Pd4Cu5 (I4/mmm)
functional: DFT (r2SCAN)
mass per unit volume: 10.44 g/cm³
formation energy with respect to competing phases: 42 meV/atom
cohesive energy per atom: 4.07 eV per atom
Fermi-level density of states: 0.48 per eV per atom

aluminum silicon oxynitride glass (Al0.63Si0.37O1.045N0.427)
functional: a learned potential
ρ_mass: 2.853 g/cm³
atomic density: 84.796 atoms/nm³
average coordination number of the cations: 4.206